strontium copper oxide (SrCu2O2) (I41/amd), Sr interstitial, defect formation energy minimized over growth conditions by r2SCAN with HSE06 band edges (remark: further charges may be stable) → formation energy with Fermi level in mid gap 3.02 eV
ScCo2Si2 (I4/mmm) by r²SCAN → resistivity times mean free path along worst axis 17.8 ×10⁻¹⁶ Ω m²
CoIr2S5 (P-1) by r2SCAN+rVV10 → largest atomic moment 0.79 μB, magnetisation 0.10 T, size of the spin polarisation at Fermi level 81 %, lead of parallel spins over the best other order 9 meV per magnetic atom
Ba2In7Sn (P-4m2), at 2 GPa by LDA (remark: doubtful) → density of states within about 0.2 eV of the Fermi level 0.277 states/eV per atom
Sr-Ir-Pd-In compound SrIrPdIn2 (P4/nmm) by r²SCAN → plasma frequency 4.40 eV, rms Fermi velocity 5.95 ×10⁵ m/s, resistivity times mean free path 15.7 ×10⁻¹⁶ Ω m², lowest plasma frequency 3.63 eV, highest plasma frequency 4.73 eV, resistivity times mean free path along best axis 13.3 ×10⁻¹⁶ Ω m²
Cu2SiS3 (Cmc21), Si antisite on the S site, crystallographic site 4a located at 0, 0.34, 0.84 by r2SCAN with HSE06 band edges (remark: further charges may be stable) → transition level below conduction band (0/-1) 1.33 eV, transition level above valence band (-1/-2) 1.90 eV, transition level below conduction band (-1/-2) 0.49 eV
Sc2Se2Te (Immm) by HSE06 → computed smallest direct gap 2.118 eV
alpha-Bi2O2(SeO3), electron transport by HSE06+SOC → highest power factor over relaxation time (300 K) 5.5 ×10¹⁰ W/(m K² s), highest power factor over relaxation time (600 K) 12 ×10¹⁰ W/(m K² s), highest power factor over relaxation time (900 K) 15 ×10¹⁰ W/(m K² s)
potassium cobalt silver hydride (K2CoAgH6) (P-3m1) by r²SCAN → electrons per atom (filled shells, H 1s) 1.3, band centre from the valence band top (filled shells, H 1s) -3.08 eV
Ba2ZrTiO6 (Cmcm), 2 + 2 superlattice by HSE06 → volume 13.6 Å³/atom
TiAl3 (I4/mmm), dilute Si solute by r²SCAN (remark: it replaces Al; with a chemical potential of -0.34 eV for the replaced atom) → heat of solution from its element -0.35 eV
LaInTeO6 (P312) by r²SCAN → highest polar longitudinal frequency 706 cm-1
Sr-Pt-Al compound SrPt3Al2 (P6/mmm) by rMS-RPBEl → density of states within about 0.2 eV of the Fermi level 0.279 states/eV per atom
cubic ErSb (100) on a MAX-phase Ti2AlN (0001) substrate by r2SCAN+rVV10 → work of separation 2.58 J/m², shortest distance across 2.72 Å, contact potential -0.72 eV
Bi6AmO12 (R-3) by r²SCAN → electron density of states mass 2.0 m_e, effective density of conduction states at 300 K 6.9e+19 per cm³, distance to the next conduction band of its spin 0.85 eV, distance to the conduction bottom of the other spin 1.99 eV, hole mass 2.3 m_e, hole density of states mass 4.3 m_e
barium tin antimonide (BaSn3Sb2) (C2/m) by r2SCAN+rVV10 → electrons per atom (filled shells, Sb 5s) 1.7, band centre from the Fermi level (filled shells, Sb 5s) -9.22 eV, electrons per atom (filled shells, Sb 5p) 3.8, band centre from the Fermi level (filled shells, Sb 5p) -2.58 eV
SrZn2O3 (Immm), Al on Zn's site, in the growth that favours it most by r2SCAN with HSE06 band edges (remark: further charges may be stable) → formation energy with Fermi level at valence band top (charge +1) -1.96 eV, formation energy with Fermi level at valence band top (charge 0) 1.01 eV
scandium niobium carbide (Sc2Nb2C3) (C2/m) by r²SCAN → mean interband ε2 from 800 to 2500 nm 24
CoSCl (C2/m) by r2SCAN+rVV10 → computed band gap 1.09 eV
Mg2CuGa (Cmcm) by r²SCAN → volume 17.2 Å³/atom
niobium cobalt antimonide (Nb4Co5Sb5) (I-4) by r²SCAN → electron effective mass 2.00 m_e
barium palladium arsenide (BaPdAs) (P-6m2) by r²SCAN (remark: without LO-TO splitting) → highest zone-center phonon 199 cm-1
AgPbH2Cl8 (P-1) by r2SCAN+rVV10 → energy above hull 46 meV/atom, cohesive energy 2.50 eV/atom, density 3.45 g/cm³, formation energy with spin-orbit coupling -0.691 eV/atom
MgCdTe2 (P3m1), (10-10) surface, ending in CdTe over MgTe, from the bulk band edges by r2SCAN+rVV10 → surface ionization energy 5.87 eV
D022 TaAl3 (I4/mmm), -1% (001) biaxial strain by HSE06 (remark: without LO-TO splitting) → highest zone-center phonon 379 cm-1
manganese palladium sulfide (Mn4PdS8) (C2/m) by r²SCAN → plasma frequency 1.61 eV, rms Fermi velocity 2.37 ×10⁵ m/s, resistivity times mean free path 49.6 ×10⁻¹⁶ Ω m², lowest plasma frequency 1.06 eV, highest plasma frequency 1.92 eV, resistivity times mean free path along best axis 38.3 ×10⁻¹⁶ Ω m²
Mn-Pt compound MnPt5 (Cmmm), -1% (010) biaxial strain by HISS → computed band gap 0.00 eV
CsRbCu2BrCl3 (Cm) by r²SCAN → computed smallest direct gap 2.030 eV
La5C2Cl9 (P-1) by r2SCAN shifted to the HSE06 gap → refractive index at long wavelengths 2.21, electronic permittivity 4.91, refractive index at 589 nm 2.47, birefringence at long wavelengths 0.216, birefringence at 589 nm 0.458, onset of direct absorption at 1 per μm 2.44 eV
hafnium titanium sulfide (HfTiS4) (C2/c), cell parameters taken from HfZrS4 by r2SCAN+rVV10 → mean distance to the nearest neighbour 2.484 Å, mean distance from the Ti site to its 6 nearest neighbours 2.473 Å
2H-YCuO2 (P63/mmc), +1% biaxial strain in the (0001) plane by r2SCAN+rVV10 → energy relative to the unstrained cell 1.877 meV/atom, mean in-plane stress, positive in tension 1.958 GPa
rubidium copper chloride (Rb2CuCl4) (Cmce) by vdW-DF2 → computed band gap 0.22 eV